Computed values

Calculations on orthorhombic antiperovskite Ca3SiO [No. 62] with DFT (r2SCAN) yield an effective mass of electrons of 0.15 m_0.
Calculations on Mg3AgAu2 [P-3m1] with DFT (r2SCAN) yield a ρλ figure of merit along the worst transport axis of 11.3 ×10⁻¹⁶ Ω m².
With hybrid DFT (HSE06), we obtain for the (010) face of BaRuO4F [No. 2] (O-terminated, with O beneath, from the bulk band edges) a surface ionization potential of 8.06 eV.
Calculations on RbLi6SbO6 [R-3m] with DFT (r2SCAN) yield an effective mass of electrons of 0.51 m_0.